Computed values

magnesium tin antimonide (MgSnSb2) (I-42d, No. 122) | strained cells' levels (r²SCAN, without spin-orbit coupling) | hole deformation potential Ξ_h: 1.8 eV
lithium platinum oxide (Li2PtO2) (Immm, No. 71) | strained cells' levels (r²SCAN, without spin-orbit coupling) | hole deformation potential Ξ_h: 2.1 eV
zinc antimonide (ZnSb2) (P21/c, No. 14), temperature: 600, bands: hse06, carriers: holes, doping: 19 | strained cells' levels (r²SCAN, without spin-orbit coupling) | hole deformation potential Ξ_h: 2.6 eV
rock-salt InN (Fm-3m, No. 225) | strained cells' levels (r²SCAN, without spin-orbit coupling) | hole deformation potential Ξ_h: 1.6 eV